First-principles data

## calcium selenogallate [No. 97], Va$_{Ca}$, Δμ at the growth limit of lowest defect ΔH$_f$
r2SCAN+rVV10 with HSE06 band edges results
formation energy (charge 0, Fermi level at VBM): 1.88 eV
formation energy (charge -1, Fermi level at VBM): 2.33 eV
formation energy (charge -2, Fermi level at VBM): 2.96 eV